Simulation summary

We ran r2SCAN with spin–orbit coupling on Lu(CH3ON)2(HCO2)3 (C2) and found that its spin-orbit-induced spin splitting in the valence band is 0.00 meV and its conduction-electron spin splitting is 1 meV.